DFT results

Formula; Space group; Case; Functional; Remark; Calculated band-gap energy [eV]; expt.
Tl3U3TcS8; R-3m, #166; -; r2SCAN+rVV10; -; 0.00; -
Co3Ga4; R-3m, #166; -; r2SCAN; -; 0.00; -
Gd2CdSe4; Fd-3m, #227; -; HSE06; -; 1.40; -
Sm7VO4Se8; Pbam, #55; -; r2SCAN; 4f levels left out; 0.66; -
Na3AsSO3·7H2O; P21; -; HSE06; -; 5.10; -
BaPtH3; C2/c, #15; -; DD-r2SCANH with spin-orbit coupling; -; 2.18; -
ordered PbGe0.25Sn0.75; Amm2, #38; -2.4% biaxial strain parallel to (010), zero out-of-plane strain; r2SCAN+SOC; -; 0.00; -
Pd6InBi2; -; (10-10) thin film, slab thickness of about 13 Å, indexed in the ordered cell, Pd atoms nearest the surface replaced with Ni; HSE06; -; 0.00; -
ScTe; P63/mmc; -0.75% biaxial strain in the (10-10) plane; HSE06; -; 0.00; -
cubic perovskite BaFeO3; -; 6 GPa; HSE06; -; 0.00; -
thallium indium diselenide (TlInSe2); R3m, #160; -; vdW-DF-cx; -; 0.29; TlInSe2 (I4/mcm): band gap = 1.22 eV (single crystal, 300 K, indirect)
Ca7MnN6; Pbcn; -; HSE06; -; 1.37; -
KVOCl4; C2; -; r2SCAN+rVV10; -; 1.49; -
La3GdO; Pm-3m, #221; -; HSE06; -; 0.00; -
NiCu3Ag2; P-3m1, #164; +2% axial strain along [0001] at fixed cross-section; PBEsol; -; 0.00; -
ordered Zr0.75Ti0.25O2; I-42m, #121; +1.6% biaxial strain parallel to (001), zero out-of-plane strain; revM06; -; 7.25; -
Ag3NbTe4; P-43m, #215; -; HSE06; -; 1.64; -
Rb24Pb7AsF48; P1, #1; -; r2SCAN; -; 0.55; -
TiAlC2; P4/mmm, #123; cell parameters taken from HfAlC2; r2SCAN+rVV10; -; 0.00; -
NaV3(SO4)2(OH)6; R-3m, #166; -; HSE06; -; 3.12; -
Sr2CuRuO6; I4/m, #87; -; HSE06; -; 0.84; -
ordered PtSe0.5S0.5; P-4m2, #115; -; HSE06; -; 1.37; -
Ca3SbN; Pm-3m; -; GW (G0W0 from r2SCAN); -; 1.49; -
LiLuPtPb; F-43m, #216; -; r2SCAN; -; 0.00; -